Within r2SCAN, the (11-1) surface of Cd2Si2AsP3 in C2 (ending in P over Si, from the bulk band edges) is found to have a surface ionization potential of 5.48 eV.

In experiments on LaCo5 (P6/mmm), the density is 8.03 g/cm³ (approximate). LaCo5 in Imma was studied in r2SCAN, where its mass density equals 8.19 g/cc.

Within r2SCAN, RbLaO2 in P63/mmc is found to have an energy above the convex hull of 0.0 meV per atom, a cohesive energy of the solid of 5.42 eV/atom and a mass density of 5.39 g/cc.

Within r2SCAN, WIr2 in Pnma is found to have a net spin moment of 0.00 μ_B/atom.

Within r2SCAN, Sc2Mg2Rh in I4/mmm is found to have a scandium 3d density of states at the Fermi energy per eV per scandium atom of 0.65 and a rhodium 4d density of states at the Fermi energy per eV per rhodium atom of 0.58.

Within r2SCAN, Y3Mg2TiS8 in R-3m is found to have an rms vibrational amplitude of yttrium in the c direction at 298 K of 0.101 Å, an rms displacement of Y perpendicular to c at 298 K of 0.096 Å, an rms vibrational amplitude of magnesium in the c direction at 298 K of 0.098 Å, an rms displacement of Mg perpendicular to c at 298 K of 0.106 Å, an rms vibrational amplitude of titanium in the c direction at 298 K of 0.090 Å and an rms displacement of Ti perpendicular to c at 298 K of 0.097 Å.

MgCu2SiSeTe3 in Cm (+2.25% equibiaxial strain in (001), other strain components zero) was studied in HSE06, where its wavenumber of the lowest-lying optical phonon at the Brillouin zone centre (negative if imaginary) equals 55.65 cm⁻¹.

Within r2SCAN, a (011)-oriented surface of YSc5In6 in Immm (terminated by half a plane of Y, with In beneath) is found to have a mean tensile surface stress (τ11 + τ22)/2 of 0.7 N/m.

Within r2SCAN, SrCa4Mg2 in Cmmm is found to have an unscreened plasma energy of the conduction electrons of 3.49 eV, a minimum unscreened ħω_p over polarizations of 2.98 eV, an energy of the lowest plasmon mode of 4.18 eV, an energy width of the transparent range above the plasmon of 0.00 eV, a localised surface plasmon Q factor (−ε1/ε2) for 633 nm light of 2.2 and a total solar absorptance of an opaque surface of 23 %.

Ta6VW5 in Immm was studied in r2SCAN, where its electron occupation of the 5d subshell per tantalum atom equals 4.0, its DOS-weighted average of E − EF over occupied Ta 5d states equals -2.12 eV, its electron occupation of the 3d subshell per vanadium atom equals 3.8, its DOS-weighted average of E − EF over occupied V 3d states equals -1.48 eV, its electron occupation of the 5d subshell per tungsten atom equals 5.0 and its DOS-weighted average of E − EF over occupied W 5d states equals -2.03 eV.

Within r²SCAN+U shifted to the HSE06 gap, KFeAs2O7 in P-1 is found to have an E_onset (direct absorption, α = 1/μm) of 4.21 eV, a calculated excess of the optical onset over the energy gap of 0.05 eV, an E_onset (direct absorption, α = 10/μm) of 4.38 eV, an α at 589 nm (direct transitions only) of 0.00 per μm and a photovoltaic efficiency limit of a 0.5 μm film from direct optical transitions of 0.0 %.

Within r2SCAN, MnRhAuAl2 in I4mm is found to have a ΔEf of -0.61 eV/atom.

Sn2ZrS4Se2 in P3m1 was studied in vdW-DF-cx, where its hole effective mass mh* harmonically averaged over directions equals 0.351 m_0.

CaSe(100)/NiO(100) was studied in r²SCAN+rVV10 with HSE06 band edges, where its VBM of CaSe relative to NiO equals 1.35 eV and its CBM of CaSe relative to NiO equals -0.43 eV.

La2PdPt3Ga4 in P-4m2 was studied in r2SCAN (remark: elastically unstable), where its elastic constant C11 equals 166 GPa, its elastic constant C12 equals 85.3 GPa, its elastic constant C13 equals 115 GPa, its elastic constant C33 equals 154 GPa, its elastic constant C44 equals 35.0 GPa and its elastic constant C66 equals -4.7 GPa.

Experimentally, WSi2 (I4/mmm) has a linear thermal expansion coefficient of 7.9 10⁻⁶/K (273 to 1473 K). hexagonal WSi2 in P6222 was studied in r²SCAN, quasi-harmonic to first order, where its average linear CTE at 300 K (r2SCAN) equals 7.3 ×10⁻⁶ K⁻¹, its linear thermal expansivity α averaged from 300 K to 1000 K using the r2SCAN meta-GGA equals 8.1 ×10⁻⁶ K⁻¹, its average Grüneisen parameter at 300 K (r2SCAN) equals 1.92 and its (∂P/∂T)_V at 300 K (r2SCAN) equals 5.07 MPa/K.

Mg8Rh2In in C2/m was studied in r2SCAN, where its volume per atom equals 20.7 Å^3/atom.

Ce3Tl in Pm-3m was studied in r2SCAN, where its Raman efficiency dS/dΩ of the most intense line equals 0 ×10⁻⁹ per cm per sr and its Raman scattering efficiency integrated over the whole spectrum equals 0 ×10⁻⁹ per cm per sr.

Tl2SeI2Br4 in I4/m was studied in r²SCAN+rVV10, where its mh (∥ ab) equals 1.2 m_0 and its hole mass parallel to the c-axis equals 1.9 m_0.

La2ZrN2Se2 in I4/mmm was studied in r2SCAN, where its energy above the convex hull equals 39 meV per atom, its cohesive energy of the solid equals 6.07 eV/atom and its mass density equals 6.46 g/cc.

Within r²SCAN with HSE06 band edges, Li_Mg in MgS2O7 in P-1 (Wyckoff position 1a (0, 0, 0)) (remark: further charges may be stable) is found to have a (0/1-) thermodynamic transition level above the valence band edge of 2.09 eV and a (0/1-) thermodynamic transition level below the conduction band edge of 5.77 eV.

Cs2HfI5Cl in I4mm was studied in r²SCAN+rVV10, where its electron effective mass for density of states calculations equals 2.4 m_0, its CB effective density of states at 300 K equals 9.6e+19 cm^-3, its energy difference between the first and second conduction bands equals 0.15 eV, its hole eff. mass equals 1.1 m_0, its density of states effective mass of holes equals 2.2 m_0 and its Nv at 300 K equals 8.4e+19 cm^-3.

Within r²SCAN+rVV10, P6/mmm BaAg5(0001) on Fm-3m MgO(100), fit 2 (remark: this method failed a lab check: work of separation) is found to have a work of interfacial separation of 0.683 J/m2.

Within r²SCAN+rVV10, ZrB2(11-20)/PdSe(110) is found to have a shortest distance across the interface of 2.05 Å.

Within PBEsol, Mg3Zn3S5Se in P3m1 is found to have a conduction-band effective mass of 0.18 m_0.

Within r2SCAN, NaLi6SbO6 in R-3m is found to have a principal EFG component Vzz at the O site of 7.65 ×10²¹ V/m², an asymmetry parameter η of the O EFG tensor of 0.30, an O quadrupolar coupling constant CQ (absolute value) of 4.74 MHz and a highest ν_NQR(O) of 1.40 MHz.

Within r²SCAN+rVV10, Rb5GdO4 in Pmmn is found to have a ΔEf of -1.82 eV/atom.

Within r²SCAN+rVV10, SrF2(111)/Ir(111) (remark: this method missed its lab check) is found to have an optical dielectric constant of the film along the surface normal of 2.18.

MgPt2Zn2 in C2/m was studied in r2SCAN, where its principal EFG component Vzz at the Mg site equals 2.34 ×10²¹ V/m², its asymmetry parameter η of the Mg EFG tensor equals 0.18, its Mg quadrupolar coupling constant CQ (absolute value) equals 11.3 MHz, its highest ν_NQR(Mg) equals 3.36 MHz, its principal EFG component Vzz at the Zn site equals -2.03 ×10²¹ V/m² and its asymmetry parameter η of the Zn EFG tensor equals 0.02.

NbPt3 in Pm-3m (biaxially strained by -0.5% in the (001) plane) was studied in PBEsol, where its average DOS within approximately ±0.2 eV of the Fermi level equals 1.332 states/eV per atom, its mean Fermi speed equals 2.414 10⁵ m/s, its strain energy per atom equals 0.799 meV per atom and its average in-plane stress (tensile positive) equals -1.754 GPa.

Within r²SCAN+rVV10, RhS2Br12 in R-3m is found to have a mean Bader charge on rhodium atoms of 0.79 e, a mean Bader charge on sulfur atoms of 0.26 e and a mean Bader charge on bromine atoms of -0.11 e.

Nb8Si in P4/mmm was studied in r2SCAN, where its mass density equals 8.10 g/cc, its energy above the convex hull of competing phases equals 10 meV per atom, its cohesive energy of the solid equals 6.44 eV/atom and its density of states at the Fermi level equals 0.92 per eV per atom.